DFT results

At the r2SCAN+rVV10 level, Cs₂AcUS₄ (space group #10) shows a Bader volume averaged over Cs sites of 37.9 Å³, a Bader volume averaged over Ac sites of 25.1 Å³, a Bader volume averaged over U sites of 22.5 Å³ and a Bader volume averaged over S sites of 34.3 Å³. At the r2SCAN meta-GGA level, La2Pd4Ge3Si (space group P-4m2) shows a resistivity–mean free path product along the worst axis of 26.8 ×10⁻¹⁶ Ω m². According to DFT (PBEsol), ZnGa2Po4 (space group Aem2) has an atomic volume of 32.3 Å^3/atom. According to r2SCAN meta-GGA, CaRhPdIn (space group #216) has a formation energy per atom of -0.58 eV per atom. At the AFQMC on cohesion (with the RPA's size correction) level, CuBSeS (space group #24) shows a cohesive energy from auxiliary-field quantum Monte Carlo of 4.19 eV per atom and a correlation share of E_coh of 45 %. At the r2SCAN+rVV10 level, Al(OH)₂I·2H₂O (space group #15) shows an elastic tensor component C44 of 14.0 GPa, an elastic tensor component C55 of 17.3 GPa, an elastic tensor component C66 of 5.6 GPa, an elastic tensor component C15 of -1.8 GPa, an elastic tensor component C25 of 4.4 GPa and an elastic tensor component C35 of -12.2 GPa. According to DFT (PBEsol), Sc₈Se₇S₅ (space group #5) (remark: doubtful) has a mean clamped-ion dielectric constant of 9.852 and a mean long-wavelength refractive index of 3.139. According to r2SCAN+rVV10, P-43m Cu3TaTe4(110) on Fm-3m NaBr(110), fit 2 has a separation work of 0.506 J m-2, a shortest interatomic distance across the interface of 2.37 Å and an interface dipole of 0.530 eV. According to r2SCAN meta-GGA, BeCr2S4 (space group Fd-3m) has an energy above the hull (EAH) of 0.0 meV/atom, a crystal binding energy relative to isolated atoms of 4.33 eV per atom and a calculated density of 3.53 g/cm³. At the PBEsol+DMFT at 600 K with a fixed double counting level, Sr₂CoRh (space group #10) (double counting: fixed, bands: pbesol, kelvin: 600) shows a magnetic-ion contribution to the states at the poorer edge of the DMFT gap (0 if there is no gap or a wide band sets it) of 0.00 %. At the DFT (PBEsol) level, BaGeAs₂O₈ (space group #12) shows an atomic volume of 13.9 Å^3/atom. At the r2SCAN+U+rVV10 level, K₂MnI₅ (space group #107) shows a local magnetic moment on Mn of 4.28 μB. According to MS2, ilmenite-type CoTiO₃ has a calculated minimum vertical gap between the valence and conduction bands of 1.92 eV. According to HSE06 + SOC, AgAuCl4 (space group C2/c) has an intrinsic electrical conductivity divided by the relaxation time at 900 K of 8.3e-05 ×10¹⁸ per Ω m s. At the r2SCAN meta-GGA level, Y₈MgC₄ (space group #12) shows a g(E_F) of 0.49 per eV per atom. According to r2SCAN with HSE06 band edges, v_Zn in MgZn₇O₈ (space group #8) (site 2a at 0.09 0 0.67) has an emission FWHM at 300 K for electron capture in charge state -1 of 0.46 eV. According to PET-OMAD-S (machine-learned potential), Na₂AuH₅ (space group #107) has a frequency of the lowest Γ-point optical mode (negative values denote imaginary frequencies) of 115.4 1/cm. At the r2SCAN meta-GGA level, HfRh₃Ge₂ (space group #194) (remark: metallic, and in good metals electrons carry most of the heat) shows a Pugh's ratio B/G of 2.72, a longitudinal sound velocity of 5.17 km/s, a transverse wave speed c_T of 2.57 km/s, a mean acoustic wave velocity of 2.88 km/s, a Debye temperature (Θ_D) of 347 K and a minimum lattice thermal conductivity κ_min of 0.94 W/mK. At the r2SCAN meta-GGA level, Mg2Rh2Al (space group P4/mbm) shows a magnesium electric field gradient (V_zz) of 2.01 ×10²¹ V/m², an asymmetry parameter η of the Mg EFG tensor of 0.93, a Mg quadrupolar coupling constant C_Q (absolute value) of 9.67 MHz, a Mg NQR frequency ν_NQR (highest line) of 2.59 MHz, a rhodium electric field gradient (V_zz) of 3.90 ×10²¹ V/m² and an asymmetry parameter η of the Rh EFG tensor of 0.35. According to r2SCAN meta-GGA, NaTiSn(PO₄)₃ (space group #161) has an energy above the hull (EAH) of 4 meV/atom, a crystal binding energy relative to isolated atoms of 5.48 eV per atom, a calculated density of 3.35 g/cm³ and a ΔH_f (incl. SOC) of -2.518 eV per atom. At the DFT (PBEsol) level, Si₂Ge₃ (space group #166) shows an atomic volume of 21.6 Å^3/atom. At the r2SCAN+rVV10 with HSE06 band edges level, Fe(110) in contact with β-YF3-type YF₃(001) shows an n-type barrier height of 3.73 eV. According to r2SCAN meta-GGA, La₃Mg₃Ir₂Au (space group #189) has a Mg quadrupolar coupling constant C_Q (absolute value) of 2.06 MHz and a Mg NQR frequency ν_NQR (highest line) of 0.548 MHz. At the BLYP level, Cu₈Ge (space group #139) shows a calculated band gap of 0.00 eV.